DFT results

Calculations on calcium disulfide (CaS2) in I4/mcm, No. 140 with DFT-r2SCAN yield a lowest ω_opt(Γ) (< 0 if imaginary) of 125.1 cm-1, an average linear CTE at 300 K of 14.78 10⁻⁶/K, an α⊥c(300 K) of 11.33 10⁻⁶/K, a linear expansion coefficient α∥c at 300 K of 21.69 10⁻⁶/K, an average Grüneisen parameter at 300 K of 1.490 and an isobaric heat capacity Cp at T = 300 K of 68.88 J/(mol K).
Calculations on B2 Co1 W2 in Immm, No. 71 with PET-OMAD-S (machine-learned potential) yield a lowest ω_opt(Γ) (< 0 if imaginary) of 171.7 cm-1, an average linear CTE at 300 K of 5.687 10⁻⁶/K, an average Grüneisen parameter at 300 K of 1.699, an isobaric heat capacity Cp at T = 300 K of 98.70 J/(mol K) and an entropy (298.15 K) of 101.55 J/(mol K).
With PET-OMAD-S (machine-learned potential), we obtain for As3 In4 P1 in Pm, No. 6 a lowest ω_opt(Γ) (< 0 if imaginary) of 39.36 cm-1, an average linear CTE at 300 K of 6.529 10⁻⁶/K, an average Grüneisen parameter at 300 K of 0.767, an isobaric heat capacity Cp at T = 300 K of 189.12 J/(mol K) and an entropy (298.15 K) of 300.08 J/(mol K).
Calculations on Cr2 Ti1 W1 in Fm3̄m, No. 225 with DFT-r2SCAN yield a lowest ω_opt(Γ) (< 0 if imaginary) of 218.2 cm-1, an average linear CTE at 300 K of 6.497 10⁻⁶/K, an average Grüneisen parameter at 300 K of 1.634, an isobaric heat capacity Cp at T = 300 K of 94.04 J/(mol K) and an entropy (298.15 K) of 106.92 J/(mol K).
With DFT-r2SCAN, we obtain for Mg5 S4 Se1 in I4/mmm, No. 139 a lowest ω_opt(Γ) (< 0 if imaginary) of 84.92 cm-1, an average linear CTE at 300 K of 15.49 10⁻⁶/K, an average Grüneisen parameter at 300 K of 1.727, an isobaric heat capacity Cp at T = 300 K of 232.4 J/(mol K) and an entropy (298.15 K) of 273.5 J/(mol K).
Calculations on Al7 Ir1 in Cmmm, No. 65 with DFT-PBEsol yield a lowest ω_opt(Γ) (< 0 if imaginary) of 96.86 cm-1, an average linear CTE at 300 K of 16.21 10⁻⁶/K, an average Grüneisen parameter at 300 K of 2.335, an isobaric heat capacity Cp at T = 300 K of 187.44 J/(mol K) and an entropy (298.15 K) of 219.76 J/(mol K).
With DFT-PBEsol, we obtain for Pb1 Te1 Zr1 in P4/nmm, No. 129 a lowest ω_opt(Γ) (< 0 if imaginary) of 59.62 cm-1, an average linear CTE at 300 K of 11.60 10⁻⁶/K, an α⊥c(300 K) of 12.79 10⁻⁶/K, a linear expansion coefficient α∥c at 300 K of 9.213 10⁻⁶/K, an average Grüneisen parameter at 300 K of 1.821 and an isobaric heat capacity Cp at T = 300 K of 74.85 J/(mol K).
Calculations on As2 In3 P1 in I4̄m2, No. 119 with PET-OMAD-S (machine-learned potential) yield a lowest ω_opt(Γ) (< 0 if imaginary) of 48.87 cm-1, an average linear CTE at 300 K of 5.070 10⁻⁶/K, an average Grüneisen parameter at 300 K of 0.598, an isobaric heat capacity Cp at T = 300 K of 140.94 J/(mol K) and an entropy (298.15 K) of 221.76 J/(mol K).
Calculations on Cs2 Te5 in C2/m, No. 12 with DFT-r2SCAN yield a lowest ω_opt(Γ) (< 0 if imaginary) of 32.44 cm-1, an isobaric heat capacity Cp at T = 300 K of 179.20 J/(mol K) and an entropy (298.15 K) of 383.53 J/(mol K).
With DFT-r2SCAN, we obtain for Ca2CuO3 in Immm a lowest ω_opt(Γ) (< 0 if imaginary) of 165.5 cm-1, an average linear CTE at 300 K of 11.94 10⁻⁶/K, an average Grüneisen parameter at 300 K of 1.558, an isobaric heat capacity Cp at T = 300 K of 126.90 J/(mol K) and an entropy (298.15 K) of 125.28 J/(mol K).
With PET-OMAD-S (machine-learned potential), we obtain for HfZrO4 in P21/m a lowest ω_opt(Γ) (< 0 if imaginary) of 86.83 cm-1, an average linear CTE at 300 K of 6.965 10⁻⁶/K, an average Grüneisen parameter at 300 K of 1.229, an isobaric heat capacity Cp at T = 300 K of 114.00 J/(mol K) and an entropy (298.15 K) of 109.32 J/(mol K).
Calculations on Cu2 Hg1 S2 Se2 Si1 in Fmm2, No. 42 with PET-OMAD-S (machine-learned potential) yield a lowest ω_opt(Γ) (< 0 if imaginary) of 35.19 cm-1, an average linear CTE at 300 K of 7.427 10⁻⁶/K, an average Grüneisen parameter at 300 K of 0.859, an isobaric heat capacity Cp at T = 300 K of 183.76 J/(mol K) and an entropy (298.15 K) of 285.44 J/(mol K).
Calculations on S1 Se1 Sn1 in I2₁2₁2₁, No. 24 with DFT-r2SCAN yield a lowest ω_opt(Γ) (< 0 if imaginary) of 42.59 cm-1, an average linear CTE at 300 K of 15.20 10⁻⁶/K, an average Grüneisen parameter at 300 K of 0.432, an isobaric heat capacity Cp at T = 300 K of 70.05 J/(mol K) and an entropy (298.15 K) of 114.90 J/(mol K).
With DFT-r2SCAN, we obtain for Al2 As2 Ga1 Sb1 in Imm2, No. 44 a lowest ω_opt(Γ) (< 0 if imaginary) of 77.64 cm-1, an average linear CTE at 300 K of 5.063 10⁻⁶/K, an average Grüneisen parameter at 300 K of 0.680, an isobaric heat capacity Cp at T = 300 K of 136.20 J/(mol K) and an entropy (298.15 K) of 181.98 J/(mol K).
With PET-OMAD-S (machine-learned potential), we obtain for Pb1 Si7 in R3, No. 146 a lowest ω_opt(Γ) (< 0 if imaginary) of 66.44 cm-1, an average linear CTE at 300 K of 6.155 10⁻⁶/K, an average Grüneisen parameter at 300 K of 0.664, an isobaric heat capacity Cp at T = 300 K of 172.48 J/(mol K) and an entropy (298.15 K) of 214.56 J/(mol K).
Calculations on Be1 Cd2 S1 Te2 in I4̄m2, No. 119 with DFT-PBEsol yield a lowest ω_opt(Γ) (< 0 if imaginary) of 45.47 cm-1, an average linear CTE at 300 K of 6.240 10⁻⁶/K, an average Grüneisen parameter at 300 K of 0.697, an isobaric heat capacity Cp at T = 300 K of 138.18 J/(mol K) and an entropy (298.15 K) of 221.46 J/(mol K).
Calculations on Heusler LiPd₂Ge in Fm3̄m, No. 225 with DFT-PBEsol yield a lowest ω_opt(Γ) (< 0 if imaginary) of 130.1 cm-1, an average linear CTE at 300 K of 15.18 10⁻⁶/K, an average Grüneisen parameter at 300 K of 2.279, an isobaric heat capacity Cp at T = 300 K of 94.80 J/(mol K) and an entropy (298.15 K) of 132.84 J/(mol K).
Calculations on Bi1 O8 Sb1 Y2 in Cmmm, No. 65 with DFT-PBEsol yield a lowest ω_opt(Γ) (< 0 if imaginary) of 70.80 cm-1, an average linear CTE at 300 K of 3.449 10⁻⁶/K, an average Grüneisen parameter at 300 K of 0.659, an isobaric heat capacity Cp at T = 300 K of 237.6 J/(mol K) and an entropy (298.15 K) of 249.8 J/(mol K).
Calculations on Ga1 In2 N5 Sc2 in C2/m, No. 12 with DFT-PBEsol yield a lowest ω_opt(Γ) (< 0 if imaginary) of 112.6 cm-1, an average linear CTE at 300 K of 11.00 10⁻⁶/K, an average Grüneisen parameter at 300 K of 2.209, an isobaric heat capacity Cp at T = 300 K of 206.9 J/(mol K) and an entropy (298.15 K) of 210.6 J/(mol K).
With DFT-PBEsol, we obtain for TaNi2Al in Fm-3m a lowest ω_opt(Γ) (< 0 if imaginary) of 127.5 cm-1, an average linear CTE at 300 K of 9.932 10⁻⁶/K, an average Grüneisen parameter at 300 K of 2.064, an isobaric heat capacity Cp at T = 300 K of 96.32 J/(mol K) and an entropy (298.15 K) of 135.96 J/(mol K).
With PET-OMAD-S (machine-learned potential), we obtain for Al1 Ni1 Ru1 Ti1 in P4mm, No. 99 a lowest ω_opt(Γ) (< 0 if imaginary) of 164.7 cm-1, an average linear CTE at 300 K of 9.235 10⁻⁶/K, an α⊥c(300 K) of 8.078 10⁻⁶/K, a linear expansion coefficient α∥c at 300 K of 11.55 10⁻⁶/K, an average Grüneisen parameter at 300 K of 1.761 and an isobaric heat capacity Cp at T = 300 K of 91.60 J/(mol K).
With DFT-PBEsol, we obtain for As3 Cs1 Mg4 in P4/mmm, No. 123 a lowest ω_opt(Γ) (< 0 if imaginary) of 37.73 cm-1, an average linear CTE at 300 K of 21.24 10⁻⁶/K, an average Grüneisen parameter at 300 K of 1.178, an isobaric heat capacity Cp at T = 300 K of 190.56 J/(mol K) and an entropy (298.15 K) of 281.36 J/(mol K).
Calculations on C5 Si4 Ti1 in I4̄, No. 82 with PET-OMAD-S (machine-learned potential) yield a lowest ω_opt(Γ) (< 0 if imaginary) of 276.2 cm-1, an average linear CTE at 300 K of 2.336 10⁻⁶/K, an average Grüneisen parameter at 300 K of 0.614, an isobaric heat capacity Cp at T = 300 K of 149.6 J/(mol K) and an entropy (298.15 K) of 104.7 J/(mol K).
Calculations on Pb1 Si6 Sn1 in P4̄2m, No. 111 with PET-OMAD-S (machine-learned potential) yield a lowest ω_opt(Γ) (< 0 if imaginary) of 46.72 cm-1, an average linear CTE at 300 K of 6.104 10⁻⁶/K, an average Grüneisen parameter at 300 K of 0.830, an isobaric heat capacity Cp at T = 300 K of 173.76 J/(mol K) and an entropy (298.15 K) of 226.00 J/(mol K).
With PET-OMAD-S (machine-learned potential), we obtain for Ga2Al2N3P in Cmm2 a lowest ω_opt(Γ) (< 0 if imaginary) of 142.8 cm-1, an average linear CTE at 300 K of 4.538 10⁻⁶/K, an average Grüneisen parameter at 300 K of 0.850, an isobaric heat capacity Cp at T = 300 K of 148.32 J/(mol K) and an entropy (298.15 K) of 135.76 J/(mol K).
Calculations on Ag1 Al1 Cu2 in P4/mmm, No. 123 with DFT-PBEsol yield a lowest ω_opt(Γ) (< 0 if imaginary) of 88.20 cm-1, an average linear CTE at 300 K of 16.10 10⁻⁶/K, an average Grüneisen parameter at 300 K of 2.263, an isobaric heat capacity Cp at T = 300 K of 98.08 J/(mol K) and an entropy (298.15 K) of 138.56 J/(mol K).
With DFT-r2SCAN, we obtain for Mg7In in Fm-3m a lowest ω_opt(Γ) (< 0 if imaginary) of 93.39 cm-1, an average linear CTE at 300 K of 21.70 10⁻⁶/K, an average Grüneisen parameter at 300 K of 1.548, an isobaric heat capacity Cp at T = 300 K of 196.32 J/(mol K) and an entropy (298.15 K) of 267.20 J/(mol K).
Calculations on BaMgSi in Pnma with DFT-PBEsol yield a lowest ω_opt(Γ) (< 0 if imaginary) of 61.39 cm-1, an average linear CTE at 300 K of 18.35 10⁻⁶/K, an average Grüneisen parameter at 300 K of 1.358, an isobaric heat capacity Cp at T = 300 K of 72.12 J/(mol K) and an entropy (298.15 K) of 104.91 J/(mol K).
Calculations on In1 Mg1 Y2 in Fm3̄m, No. 225 with PET-OMAD-S (machine-learned potential) yield a lowest ω_opt(Γ) (< 0 if imaginary) of 125.8 cm-1, an average linear CTE at 300 K of 15.44 10⁻⁶/K, an average Grüneisen parameter at 300 K of 1.494, an isobaric heat capacity Cp at T = 300 K of 98.08 J/(mol K) and an entropy (298.15 K) of 161.12 J/(mol K).
Calculations on SnSi9 in Imm2 with PET-OMAD-S (machine-learned potential) yield a lowest ω_opt(Γ) (< 0 if imaginary) of 65.58 cm-1, an average linear CTE at 300 K of 1.525 10⁻⁶/K, an average Grüneisen parameter at 300 K of 0.229, an isobaric heat capacity Cp at T = 300 K of 206.2 J/(mol K) and an entropy (298.15 K) of 232.2 J/(mol K).
Calculations on Al3 Co2 Ru1 in P4/mmm, No. 123 with PET-OMAD-S (machine-learned potential) yield a lowest ω_opt(Γ) (< 0 if imaginary) of 144.8 cm-1, an average linear CTE at 300 K of 8.943 10⁻⁶/K, an average Grüneisen parameter at 300 K of 1.658, an isobaric heat capacity Cp at T = 300 K of 132.12 J/(mol K) and an entropy (298.15 K) of 134.28 J/(mol K).
With DFT-PBEsol, we obtain for lanthanum nickel carbide (LaNiC2) in Amm2, No. 38 a lowest ω_opt(Γ) (< 0 if imaginary) of 154.8 cm-1, an average linear CTE at 300 K of 7.413 10⁻⁶/K, an average Grüneisen parameter at 300 K of 1.316, an isobaric heat capacity Cp at T = 300 K of 79.64 J/(mol K) and an entropy (298.15 K) of 89.88 J/(mol K).